DFT results

| formula | symmetry | case | method | MLIP molecular adsorption energy of N2 (MLIP-relaxed structures) [eV] |
|---|---|---|---|---|
| Al7Ti3 | C2/m | (001) face | PET-MAD | -0.65 |